r²SCAN with hybrid band edges run on Ge/a-Zn0.9Hf0.1O0.8N0.2 interface (remark: a learned potential made the glass; this method failed its lab check) finished: electron barrier = 0.204 eV, hole barrier = 1.706 eV
r²SCAN+rVV10 with HSE06 band edges run on CoSi2(110) [Fm-3m]/MgF2(110) [P42/mnm] (remark: this method failed a lab check: a barrier's change between two metals on one substrate) finished: electron barrier = 3.09 eV, hole barrier = 6.54 eV
r²SCAN+rVV10 with HSE06 band edges run on YGe3(010) [Cmcm]/RbHoSe2(10-14) [R-3m], coincidence cell 2 (remark: this method failed a lab check: a barrier's change between two metals on one substrate; 4f levels left out) finished: electron barrier = 0.222 eV, hole barrier = 2.34 eV
r²SCAN with HSE06 band edges run on β-Ga2O3(100) contacted by V3B2 (remark: this method failed its lab check) finished: electron barrier = 0.14 eV, hole barrier = 4.04 eV
r²SCAN+rVV10 with HSE06 band edges run on Ti2AlN(0001) [P63/mmc]/ScAl3C3(0001) [P63/mmc] (remark: this method failed a lab check: a barrier's change between two metals on one substrate) finished: electron barrier = 0.944 eV, hole barrier = -0.214 eV
r²SCAN+rVV10 with HSE06 band edges run on Cr2AlC(0001) [P63/mmc]/Si2CN4(100) [Aea2] (remark: this method failed a lab check: a barrier's change between two metals on one substrate) finished: electron barrier = 2.92 eV, hole barrier = 2.85 eV
r²SCAN with HSE06 band edges run on c-BN(110) contacted by Ti2Cu3 (remark: this method failed its lab check) finished: electron barrier = 3.25 eV, hole barrier = 2.53 eV
r²SCAN with hybrid band edges run on Si/a-Ta0.8Sc0.2O1.67N0.42 interface (remark: a learned potential made the glass; this method failed its lab check) finished: electron barrier = 0.423 eV, hole barrier = 2.696 eV
r²SCAN+rVV10 with HSE06 band edges run on Fm-3m VN(100) on P4/nmm LaOF(001) (remark: this method failed a lab check: a barrier's change between two metals on one substrate) finished: electron barrier = 2.91 eV, hole barrier = 3.48 eV
r²SCAN+rVV10 with HSE06 band edges run on Fm-3m LaTe(100) on F-43m YNiBi(100) (remark: this method failed a lab check: a barrier's change between two metals on one substrate) finished: electron barrier = 0.04 eV, hole barrier = 0.17 eV
r²SCAN+rVV10 with HSE06 band edges run on Ca(111) on SiC(11−20) (4H structure) finished: electron barrier = 1.67 eV
r²SCAN+rVV10 with HSE06 band edges run on ZrIr3(110) [Pm-3m]/AlP(110) [F-43m] (remark: this method failed a lab check: a barrier's change between two metals on one substrate) finished: electron barrier = 0.763 eV, hole barrier = 1.50 eV
r²SCAN+rVV10 with HSE06 band edges run on La(100) [Fm-3m]/BeO(10-10) [P63mc] (remark: this method failed a lab check: a barrier's change between two metals on one substrate) finished: electron barrier = 3.96 eV, hole barrier = 5.63 eV
r²SCAN with HSE06 band edges run on 6H-SiC(000-1) contacted by TiAl (remark: this method failed its lab check) finished: electron barrier = 0.47 eV, hole barrier = 2.44 eV
r²SCAN with HSE06 band edges run on CdSe(000-1) contacted by Na (remark: this method failed a lab check: a barrier's change between two contacts on one III–V crystal; this method failed a lab check: a barrier's change between two nitrides or other such compounds on Si or Ge) finished: electron barrier = -0.48 eV, hole barrier = 1.90 eV
r²SCAN with HSE06 band edges run on NbS on SiGe(001) (remark: this method failed its lab check) finished: electron barrier = 0.43 eV, hole barrier = 0.60 eV
r²SCAN+rVV10 with HSE06 band edges run on P63/mmc Nb2GaC(0001) on Fm-3m MgS(100) (remark: this method failed a lab check: a barrier's change between two metals on one substrate) finished: electron barrier = 0.01 eV, hole barrier = 3.82 eV
r²SCAN with HSE06 band edges run on GaN(000-1) contacted by Hf2Pd (remark: this method failed its lab check) finished: electron barrier = 0.62 eV, hole barrier = 2.53 eV
r²SCAN with HSE06 band edges run on SiGe(110) contacted by LaIr2 (remark: this method failed its lab check) finished: electron barrier = 0.88 eV, hole barrier = 0.16 eV
r²SCAN+rVV10 with HSE06 band edges run on Ti5Si4(001) [P41212]/BAs(100) [F-43m] (remark: this method failed a lab check: a barrier's change between two metals on one substrate) finished: electron barrier = 1.28 eV, hole barrier = 0.47 eV
r²SCAN+rVV10 with HSE06 band edges run on monolayer SnS on TiN(110) (remark: the sheet didn't stay whole; this method failed a lab check: a barrier's change between two contacts, against spectra) finished: electron barrier = 1.25 eV, hole barrier = 0.889 eV
r²SCAN+rVV10 with HSE06 band edges run on TiGe2(001) [Fddd]/As2Se3(010) [P21/c] (remark: this method failed a lab check: a barrier's change between two metals on one substrate) finished: electron barrier = 1.13 eV, hole barrier = 0.834 eV
r²SCAN with HSE06 band edges run on VPd3 on diamond(001) (remark: this method failed its lab check) finished: electron barrier = 4.04 eV, hole barrier = 1.26 eV
r²SCAN+rVV10 with HSE06 band edges run on Pb(001)/Y2SiO5(001) (X2 oxyorthosilicate type) finished: electron barrier = 3.39 eV